| Crystal | Symmetry | Theory | DOS at EF [per eV per atom] |
|---|---|---|---|
| La3Pd12Ga intermetallic | P4/mmm, no. 123 | DFT (r2SCAN) | 0.35 |
| La2Ir2Al | Cmce | DFT (r2SCAN) | 0.79 |
| MgPd12Bi3 | P4/mmm | DFT (r2SCAN) | 0.25 |
| MnFe intermetallic | Cm, no. 8 | DFT (r2SCAN) | 0.66 |
| WMoGe4 | P4/mmm | DFT (r2SCAN) | 0.17 |
| ZrAsSe | P4/nmm, no. 129 | DFT (r2SCAN) | 0.36 |
| manganese cobalt boride (MnCoB2) | Pmc21, no. 26 | DFT (r2SCAN) | 0.39 |
| AuRhTe2 | R-3m | r2SCAN+rVV10 | 0.15 |
| barium ruthenium oxide (Ba3Ru2O9) | R-3c, no. 167 | DFT (r2SCAN) | 0.48 |
| ZrNb2Fe9 intermetallic | R-3m, no. 166 | DFT (r2SCAN) | 0.65 |
| Ag3Zn8Ga2 | R-3m | DFT (r2SCAN) | 0.28 |
| NiIn6 intermetallic | P4/mmm, no. 123 | DFT (r2SCAN) | 0.48 |
| Pd3Be intermetallic | Cmcm, no. 63 | DFT (r2SCAN) | 0.30 |
| neodymium cobalt germanide (NdCoGe3) | I4mm, no. 107 | DFT (r2SCAN) | 0.33 |
| silver indium selenide (Ag2InSe3) | Fdd2, no. 43 | r2SCAN+rVV10 | 0.46 |
| Ce2PS | I41/amd, no. 141 | DFT (r2SCAN) | 0.52 |
| Mn2Fe intermetallic | Cmcm, no. 63 | DFT (r2SCAN) | 0.65 |
| AgCo5S8 | F-43m | DFT (r2SCAN) | 0.32 |
| barium rhodium sulfide (Ba8Rh3S) | R-3m, no. 166 | r2SCAN+rVV10 | 0.53 |
| Sc2Mg2Ag2AuIn | P-4m2, no. 115 | DFT (r2SCAN) | 0.47 |
| Mg4Pt2In3 | C2/m | DFT (r2SCAN) | 0.25 |
| LaCoNi2 intermetallic | R3m, no. 160 | DFT (r2SCAN) | 0.55 |
| Ta5VW4 intermetallic | P4/mmm, no. 123 | DFT (r2SCAN) | 0.85 |
| DyAgSn intermetallic | P63mc, no. 186 | DFT (r2SCAN) | 0.12 |
| barium rhodium palladium germanide (Ba2RhPdGe) | P4/nmm, no. 129 | DFT (r2SCAN) | 0.37 |
| calcium palladium copper arsenide (Ca2Pd4CuAs3) | P-4m2, no. 115 | DFT (r2SCAN) | 0.47 |
| YRhIn intermetallic | Pnma, no. 62 | DFT (r2SCAN) | 0.51 |
| Ag2SnSbSe4 | I4/mmm, no. 139 | r2SCAN+rVV10 | 0.40 |
| Mg4Ag2Ga intermetallic | R-3m, no. 166 | DFT (r2SCAN) | 0.33 |
| niobium palladium phosphide (NbPdP) | Pnma, no. 62 | DFT (r2SCAN) | 0.24 |
| Ag6GeO4(SO4) | I41/amd, no. 141 | DFT (r2SCAN) | 0.021 |
| CuAg2In2 | C2/c | DFT (r2SCAN) | 0.22 |